DFT results

At the DFT (PBE) level, Ga4Sr (space group I4/mmm, tetragonal) shows a density of 5.58 g cm⁻³, a formation energy ΔE_cp relative to the most competing phases of -49 meV/atom, a crystal binding energy relative to isolated atoms of 2.84 eV per atom and a Fermi-level density of states of 0.24 per eV per atom.
According to hybrid DFT (HSE06), ordered CaGe0.5Si0.5N2 (space group Cm, monoclinic) has an E_form of -0.90 eV per atom.